Simulation summary

According to HSE06, monoclinic SnSi₄Ge₂C [Cm, No. 8] (remark: doubtful: it includes the strain energy of another functional's geometry) has an excess enthalpy over a mechanical mixture of Cm SnSi₆C and Cm SnGe₆C of 8.366 meV atom⁻¹.